DFT results

* K2NiF4-type FeSr₂O₄: r2SCAN unit cell volume 182.6 Å³, number of atoms in the cell 14
* SnHf₂BaS₆ (No. 26): r2SCAN+rVV10 conventional cell volume 475.0 Å³, number of atoms in the cell 20
* WTmSr₂O₆ (No. 12): r2SCAN+U unit cell volume (Z = 2) 274.6 Å³
* Ag2ZnSnSe2Te2 (C2): r2SCAN unit cell volume (16 atoms) 465.7 Å³